{"formula": "Ag2CaGaS4", "sg": "#121", "case": "fixed SrAg2GaS4 cell", "xc": "HISS", "DOS near EF (about ±0.2 eV) [states/eV per atom]": 0.299}
{"formula": "C3Ti2Zr", "sg": "#139", "case": "(110)-oriented surface, 8.9 Å thick", "xc": "HSE06 hybrid DFT", "DOS near EF (about ±0.2 eV) [states/eV per atom]": 0.119}
{"formula": "As2CeCoNi", "sg": "#129", "xc": "GGA-PBEsol", "remark": "doubtful", "DOS near EF (about ±0.2 eV) [states/eV per atom]": 0.899}
{"formula": "NbPtS3Se", "sg": "#156", "xc": "r2SCAN meta-GGA", "DOS near EF (about ±0.2 eV) [states/eV per atom]": 0.381}
{"formula": "PtSbZn", "sg": "#216", "xc": "rSCAN", "DOS near EF (about ±0.2 eV) [states/eV per atom]": 0.327, "Fermi velocity averaged over the Fermi surface [10⁵ m/s]": 9.748}
{"formula": "AuCu", "sg": "#141", "xc": "DFT-LDA", "DOS near EF (about ±0.2 eV) [states/eV per atom]": 0.287, "Fermi velocity averaged over the Fermi surface [10⁵ m/s]": 11.21}
{"formula": "Sc6Se5Si", "sg": "#12", "case": "(010)-oriented surface, 17.2 Å thick", "xc": "r2SCAN meta-GGA", "DOS near EF (about ±0.2 eV) [states/eV per atom]": 0.546}
{"formula": "BHfRu3", "sg": "#221", "xc": "rev-vdW-DF2", "DOS near EF (about ±0.2 eV) [states/eV per atom]": 0.539}
{"formula": "Au2Cu", "sg": "#63", "xc": "GGA-PBEsol", "DOS near EF (about ±0.2 eV) [states/eV per atom]": 0.276}
{"formula": "Cu4Pd5", "sg": "#139", "case": "biaxially strained by +2% in the (100) plane", "xc": "HSE06 hybrid DFT", "DOS near EF (about ±0.2 eV) [states/eV per atom]": 0.328, "strain energy [meV per atom]": 7.754, "mean in-plane stress (negative in compression) [GPa]": 4.441}
{"formula": "B1 CdTe", "case": "biaxially strained by +1.5% in the (111) plane", "xc": "LAK", "DOS near EF (about ±0.2 eV) [states/eV per atom]": 0.427, "Fermi velocity averaged over the Fermi surface [10⁵ m/s]": 4.368, "strain energy [meV per atom]": 2.897, "mean in-plane stress (negative in compression) [GPa]": 1.071}
{"formula": "Ce2Cl2Ge", "sg": "#164", "case": "at p = 2 GPa", "xc": "rev-vdW-DF2", "DOS near EF (about ±0.2 eV) [states/eV per atom]": 2.664, "spin polarisation in the vicinity of the Fermi level [%]": 88.86, "maximum local spin moment [Bohr magnetons]": 0.822}
{"formula": "AgMgSr4", "sg": "#123", "case": "fixed Ca4MgAg cell", "xc": "DFT-LDA", "DOS near EF (about ±0.2 eV) [states/eV per atom]": 0.825}
{"formula": "Rh3Sn4", "sg": "R-3m", "case": "(10-11) surface, 3.5 Å film", "xc": "HSE06 hybrid DFT", "DOS near EF (about ±0.2 eV) [states/eV per atom]": 0.622}
{"formula": "MoP4TaTi2", "sg": "#25", "xc": "r2SCAN+D3(BJ)-ATM", "DOS near EF (about ±0.2 eV) [states/eV per atom]": 0.476, "spin polarisation in the vicinity of the Fermi level [%]": -18.98, "maximum local spin moment [Bohr magnetons]": 0.328}
{"formula": "O3RbRu", "sg": "#166", "xc": "r2SCAN-L", "remark": "doubtful: the average over energy may be far from the value at the Fermi level itself, and can even change the other way", "DOS near EF (about ±0.2 eV) [states/eV per atom]": 0.500}
{"formula": "NSn", "sg": "#189", "xc": "GGA-PBEsol", "DOS near EF (about ±0.2 eV) [states/eV per atom]": 0.141}
{"formula": "Hf2NTi", "sg": "#65", "xc": "GGA-PBEsol", "DOS near EF (about ±0.2 eV) [states/eV per atom]": 0.607, "Fermi velocity averaged over the Fermi surface [10⁵ m/s]": 3.287}
{"formula": "BaIn2Mg2", "sg": "#139", "case": "fixed BaMg2Au2 cell", "xc": "GGA-PBEsol", "DOS near EF (about ±0.2 eV) [states/eV per atom]": 0.612}
{"formula": "GaSi3Y4", "sg": "#8", "xc": "DFT-LDA", "DOS near EF (about ±0.2 eV) [states/eV per atom]": 0.625}
{"formula": "Al5Cu2Ni2Rh", "sg": "#99", "case": "biaxially strained by -0.5% in the (001) plane", "xc": "GGA-PBEsol", "DOS near EF (about ±0.2 eV) [states/eV per atom]": 0.345, "strain energy [meV per atom]": 0.307, "mean in-plane stress (negative in compression) [GPa]": -0.856}
{"formula": "Sc2ZnC", "sg": "P63/mmc", "xc": "HSEsol", "DOS near EF (about ±0.2 eV) [states/eV per atom]": 0.625}
{"formula": "Ir2Pd3", "sg": "#166", "case": "(10-11)-oriented surface, 9.4 Å thick", "xc": "r2SCAN meta-GGA", "DOS near EF (about ±0.2 eV) [states/eV per atom]": 1.316}
{"formula": "TiRuP", "sg": "P-62m", "case": "(10-10) surface, 10.7 Å film", "xc": "r2SCAN meta-GGA", "DOS near EF (about ±0.2 eV) [states/eV per atom]": 0.703}
{"formula": "GaInSr", "sg": "#156", "xc": "GGA-PBEsol", "DOS near EF (about ±0.2 eV) [states/eV per atom]": 0.540, "Fermi velocity averaged over the Fermi surface [10⁵ m/s]": 5.924, "G_Hill [GPa]": 17.00, "E_Hill [GPa]": 42.18, "elastic constant C11 [GPa]": 96.83, "elastic constant C12 [GPa]": 20.60}
{"formula": "AlCu2LaMg", "sg": "#119", "case": "(100)-oriented surface, 6.2 Å thick", "xc": "DFT-LDA", "remark": "doubtful", "DOS near EF (about ±0.2 eV) [states/eV per atom]": 0.905}
{"formula": "AlPdSi2Y", "sg": "#119", "xc": "r2SCAN+rVV10", "DOS near EF (about ±0.2 eV) [states/eV per atom]": 0.294}
{"formula": "Heusler LuNi2Sn", "sg": "#225", "xc": "r2SCAN meta-GGA", "DOS near EF (about ±0.2 eV) [states/eV per atom]": 0.609, "Fermi velocity averaged over the Fermi surface [10⁵ m/s]": 4.058, "G_Hill [GPa]": 47.14, "E_Hill [GPa]": 126.4, "elastic constant C11 [GPa]": 186.1, "elastic constant C12 [GPa]": 105.3}
{"formula": "Au2SnCuIn2", "sg": "P-4m2", "xc": "HSE06 hybrid DFT", "DOS near EF (about ±0.2 eV) [states/eV per atom]": 0.336}
{"formula": "FeGeReRh", "sg": "#216", "xc": "r2SCAN meta-GGA", "DOS near EF (about ±0.2 eV) [states/eV per atom]": 0.562, "Fermi velocity averaged over the Fermi surface [10⁵ m/s]": 3.210, "spin polarisation in the vicinity of the Fermi level [%]": 67.57, "maximum local spin moment [Bohr magnetons]": 2.214}
{"formula": "Ta3Al4", "sg": "I4/mmm", "xc": "GGA-PBEsol", "DOS near EF (about ±0.2 eV) [states/eV per atom]": 0.727}
{"formula": "Co4GeSi", "sg": "P4/mmm", "case": "on the lattice of Pt4GeSi", "xc": "GGA-PBEsol", "DOS near EF (about ±0.2 eV) [states/eV per atom]": 1.874, "spin polarisation in the vicinity of the Fermi level [%]": -75.37, "maximum local spin moment [Bohr magnetons]": 0.928}